DFT results

intermetallic MnFe6Ni (11-20) surface in P-6m2, hexagonal
functional: r2SCAN meta-GGA
surface energy: 2.12 J/m2

C5H9NO3S in P212121, orthorhombic
functional: r2SCAN+rVV10
energy above hull: 135 meV/atom
cohesive energy: 4.46 eV/atom
density: 1.60 g/cm³

ScZr2Pd9 in P4/mmm
functional: r2SCAN meta-GGA
energy of formation: -0.87 eV/atom

InGaAl3As3Sb2 in C222, orthorhombic
functional: PET-OMat-S+D3(BJ) (machine-learned potential)
shear modulus (Hill average): 30.81 GPa
Young's modulus (Hill average): 78.83 GPa
highest zone-centre vibration of the computed cell: 358.8 cm⁻¹
energy of mixing from Ga2Al3As3Sb2 and In2Al3As3Sb2 in the I-4m2 structure: -0.274 meV/atom
Poisson's ratio (Hill average): 0.279
Vickers hardness (empirical estimate): 4.652 GPa